DFT results

compound	symmetry	system	method	result	measured
MnSnB₂O₆	R-3, No. 148	-	r2SCAN+U shifted to the HSE06 gap	long-wavelength refractive index 1.80; high-frequency dielectric constant 3.22; refractive index n (λ = 589 nm) 1.82; long-wavelength birefringence 0.079; Δn at 589 nm 0.084; V-number 50	refractive index 1.854 (tusionite, at 589 nm)
GaF3	R-3c	Sn on Ga's site, in the growth that favours it most	r2SCAN with HSE06 band edges	midgap formation energy -0.96 eV	-